compound, symmetry, method, max. polar LO freq. [cm^-1]
DySI, Pmmn, r2SCAN and r2SCAN+rVV10, 337
germanium(IV) oxide, Ima2, r²SCAN, 1014
LiInF₄, Pbcn, r²SCAN, 593
Cu₃TaTeS₃, R3m, r²SCAN, 420
Ca₃ZnO₄, Pmn2₁, r²SCAN, 611
Ca4Al3CrSiBO14, P1, r2SCAN+U and HSE06, 1109
NaAlP₂S₆, Fdd2, r²SCAN, 617
RbYO₂, R-3m, r²SCAN, 521
Hf(H2PO4)(PO4)·2H2O, P21, r2SCAN and r2SCAN+rVV10, 3628
beta-Ca₃Al₂N₄, -, r²SCAN, 791
Sr₂ZnAsP, Cmc2₁, r2SCAN and r2SCAN+rVV10, 278
Ca₂Bi₁₀O₁₇, P1, r2SCAN and r2SCAN+rVV10, 682
AgZnCo₂F₈, Cmmm, r2SCAN+U and HSE06, 503
Fe6OF11, Cm, r2SCAN+U and HSE06, 740
vanadium(IV) oxide, Pnma, r2SCAN+U and HSE06, 966
BaBiCuSe₃, P2₁/m, r2SCAN and r2SCAN+rVV10, 192
weberite-type Na₂NiInF₇, Pnma, r2SCAN+U and HSE06, 551
SrAg₂SnSeS₃, P1, r2SCAN and r2SCAN+rVV10, 370